DFT results

* orthorhombic Al2 Mn1 (Cmmm, No. 65): r²SCAN ε_2 at 0.5 eV excluding the intraband (Drude) term 44, ε_2 at 0.75 eV excluding the intraband (Drude) term 49, ε_2 at 1 eV excluding the intraband (Drude) term 42, ε_2 at 1.25 eV excluding the intraband (Drude) term 37, ε_2 at 1.5 eV excluding the intraband (Drude) term 36, ε_2 at 2 eV excluding the intraband (Drude) term 31
* BiSc4Te3 (Cmmm): r²SCAN+rVV10 ε_2 at 3 eV excluding the intraband (Drude) term 7.6, ε_2 at 5 eV excluding the intraband (Drude) term 8.6
* rhombohedral Ga1 Ge1 Mg1 (R-3m, No. 166): r²SCAN ε_2 at 3 eV excluding the intraband (Drude) term 19, ε_2 at 5 eV excluding the intraband (Drude) term 4.7
* AuCu3-type ThSn3 (Pm-3m): r²SCAN ε_2 at 0.5 eV excluding the intraband (Drude) term 74, ε_2 at 0.75 eV excluding the intraband (Drude) term 31, ε_2 at 1 eV excluding the intraband (Drude) term 21, ε_2 at 1.25 eV excluding the intraband (Drude) term 17, ε_2 at 1.5 eV excluding the intraband (Drude) term 17, ε_2 at 2 eV excluding the intraband (Drude) term 27
* Y2ScPt9 (P4/mmm): r²SCAN ε_2 at 3 eV excluding the intraband (Drude) term 20, ε_2 at 5 eV excluding the intraband (Drude) term 11
* rhombohedral Hf3 Rh4 (R-3, No. 148): r²SCAN ε_2 at 3 eV excluding the intraband (Drude) term 16, ε_2 at 5 eV excluding the intraband (Drude) term 14
* rhombohedral C1 N3 V6 (R3, No. 146): r²SCAN ε_2 at 3 eV excluding the intraband (Drude) term 14, ε_2 at 5 eV excluding the intraband (Drude) term 9.7
* tetragonal B1 Ir2 Ni1 Y1 (P4/mmm, No. 123): r²SCAN ε_2 at 0.5 eV excluding the intraband (Drude) term 26, ε_2 at 0.75 eV excluding the intraband (Drude) term 36, ε_2 at 1 eV excluding the intraband (Drude) term 24, ε_2 at 1.25 eV excluding the intraband (Drude) term 23, ε_2 at 1.5 eV excluding the intraband (Drude) term 23, ε_2 at 2 eV excluding the intraband (Drude) term 24
* Ba2Au6AlSi (Immm): r²SCAN ε_2 at 0.5 eV excluding the intraband (Drude) term 61, ε_2 at 0.75 eV excluding the intraband (Drude) term 46, ε_2 at 1 eV excluding the intraband (Drude) term 27, ε_2 at 1.25 eV excluding the intraband (Drude) term 14, ε_2 at 1.5 eV excluding the intraband (Drude) term 12, ε_2 at 2 eV excluding the intraband (Drude) term 11
* cubic Fe1 Ga3 Sr1 (Pm-3m, No. 221): r²SCAN ε_2 at 3 eV excluding the intraband (Drude) term 19, ε_2 at 5 eV excluding the intraband (Drude) term 5.4
* tetragonal Co4 Cr1 Mn3 (I4/mmm, No. 139): r²SCAN ε_2 at 0.5 eV excluding the intraband (Drude) term 44, ε_2 at 0.75 eV excluding the intraband (Drude) term 57, ε_2 at 1 eV excluding the intraband (Drude) term 60, ε_2 at 1.25 eV excluding the intraband (Drude) term 52, ε_2 at 1.5 eV excluding the intraband (Drude) term 43, ε_2 at 2 eV excluding the intraband (Drude) term 25
* hexagonal Cu1 In3 Sc3 Si2 (P-62m, No. 189): r²SCAN ε_2 at 3 eV excluding the intraband (Drude) term 18, ε_2 at 5 eV excluding the intraband (Drude) term 8.3